Computed values

(SiO2)0.691(Al2O3)0.235(CaO)0.074 glass by r²SCAN+rVV10 (remark: a learned potential made the glass; this method failed its lab check; its conductivities tend to be low) → Allen–Feldman thermal conductivity κAF at 300 K 0.914 W m⁻¹ K⁻¹, thermal diffusivity coefficient at 300 K 0.497 mm²/s
As11Te28Se61 glass by r²SCAN+rVV10 (remark: a learned potential made the glass; this method failed its lab check; its conductivities tend to be low) → Allen–Feldman thermal conductivity κAF at 300 K 0.138 W m⁻¹ K⁻¹, thermal diffusivity coefficient at 300 K 0.109 mm²/s
(SnO2)0.543(ZnO)0.37(Al2O3)0.087 glass by r²SCAN+rVV10 (remark: a learned potential made the glass; this method failed its lab check; its conductivities tend to be low) → Allen–Feldman thermal conductivity κAF at 300 K 0.800 W m⁻¹ K⁻¹, thermal diffusivity coefficient at 300 K 0.312 mm²/s
Si65C17N18 glass (at.%, mass density 2.502 g cm⁻³) by r²SCAN+rVV10 (remark: a learned potential made the glass; this method failed its lab check; its conductivities tend to be low) → Allen–Feldman thermal conductivity κAF at 300 K 0.870 W m⁻¹ K⁻¹, thermal diffusivity coefficient at 300 K 0.471 mm²/s
amorphous Sb39Se28S19Te14 by r²SCAN+rVV10 (remark: a learned potential made the glass; this method failed its lab check; its conductivities tend to be low) → Allen–Feldman thermal conductivity κAF at 300 K 0.172 W m⁻¹ K⁻¹, thermal diffusivity coefficient at 300 K 0.133 mm²/s
Ge32Te60Se8 glass by r²SCAN+rVV10 (remark: a learned potential made the glass; this method failed its lab check; its conductivities tend to be low) → Allen–Feldman thermal conductivity κAF at 300 K 0.133 W m⁻¹ K⁻¹, thermal diffusivity coefficient at 300 K 0.110 mm²/s
amorphous Si50B45Ti5 oxide by r²SCAN+rVV10 (remark: a learned potential made the glass; the cells have voids; this method failed its lab check; its conductivities tend to be low) → Allen–Feldman thermal conductivity κAF at 300 K 0.726 W m⁻¹ K⁻¹, thermal diffusivity coefficient at 300 K 0.441 mm²/s
Si0.95Zr0.05O1.381N0.413 glass by r²SCAN+rVV10 (remark: a learned potential made the glass; this method failed its lab check; its conductivities tend to be low) → Allen–Feldman thermal conductivity κAF at 300 K 0.966 W m⁻¹ K⁻¹, thermal diffusivity coefficient at 300 K 0.520 mm²/s